DFT results

Q: What does r2SCAN with spin–orbit coupling give for full-Heusler SnFeRh2 in No. 225?
A: The magnetocrystalline anisotropy constant is 1.35 MJ/m³.

Q: What does r²SCAN give for a Pa3O(130) slab in No. 71?
A: The WF is 3.1 eV.